r2SCAN gives Ho2Cu2O5 in Pna21 (remark: 4f levels left out) a computed least direct gap of 1.47 eV.

HSE06 predicts that CeKO8S2 in P-1 has a computed band gap of 4.81 eV.

r2SCAN gives SrLaNi4Si2 in P-6m2 an interband ε2 (3 eV) of 9.5 and an interband ε2 (5 eV) of 5.9.

r2SCAN predicts that the MoSi2/Si(111) interface, with interfacial Zr has an interface energy of 1.20 J/m².

r2SCAN gives N5TaY4 in I4 a colour CIELAB (L*) of 43, a colour CIELAB (a*) of 41, a colour CIELAB (b*) of 2 and a colour CIELAB (C*) of 41.

r²SCAN+U gives FrMo2O6 in Fd-3m a sizes of spin moments (with spin-orbit coupling, Mo) of 0.32 μB and a net spin moment (with spin-orbit coupling) of 0.99 μB per formula unit.

r2SCAN predicts that AsBaK in F-43m has a lowest optical phonon at the zone centre (negative if imaginary) of 104.7 cm⁻¹, a mean lattice thermal conductivity at 300 K of 3.022 W/(m K) and a mean lattice thermal conductivity at 300 K with a single isotope of each element of 3.030 W/(m K).

r²SCAN+rVV10 gives AmNa3Sb2 in P-3m1 a states at the Fermi level per eV per atom of its element (Am 6d) of 0.17, a states at the Fermi level per eV per atom of its element (Am 5f) of 1.26, a states at the Fermi level per eV per atom of its element (Sb 5s) of 0.006 and a states at the Fermi level per eV per atom of its element (Sb 5p) of 0.57.

r²SCAN+rVV10 predicts that a Ho(10-10) (P6_3/mmc)/BaTe2(101) (I4/mcm) stack has a shortest distance across of 2.91 Å.

SCAN predicts that BiIn4NP2 in P3m1 (remark: doubtful: it includes the strain energy of another functional's geometry) has a formation energy of 0.02 eV per atom.

r²SCAN+rVV10 predicts that melt-quenched amorphous In2O3-SiO2 (molar ratio 86.9:13.1) (remark: a learned potential made the glass) has a harmonic heat capacity (100 K) of 0.169 J/(g K), a harmonic heat capacity (150 K) of 0.243 J/(g K), a harmonic heat capacity (200 K) of 0.300 J/(g K), a harmonic heat capacity (250 K) of 0.341 J/(g K), a harmonic heat capacity (300 K) of 0.371 J/(g K) and a harmonic heat capacity (400 K) of 0.408 J/(g K).

r2SCAN gives PdRhTi2 in P4/mmm a log moment slope with log volume of 1.60 and a hydrostatic bulk modulus of 183 GPa.

HSE06 predicts that HgZn2S2Se in Cm has a volume of 22.9 Å³ per atom.

r2SCAN predicts that C2InMgTi4 in P-6m2 has a mean interband ε2 from 800 to 2500 nm of 27.

r2SCAN gives AgC2Na in P4/mmm a gap slope with pressure of -166 meV/GPa, a computed gap slope with log volume of 4.56 eV, a computed least direct gap slope with log volume of 2.40 eV and a hydrostatic bulk modulus of 27.5 GPa.

r²SCAN+rVV10 gives LaFeB in P4/nmm a unscreened plasma energy of free electrons of 2.12 eV, a least unscreened plasma energy over polarisations of 0.64 eV, a lowest plasmon of 11.16 eV, a plasmonic quality −ε1/ε2 at 633 nm of 0.16, a sunlight absorbed by an opaque piece of 45 % and a daylight through a 10 nm film of 29 %.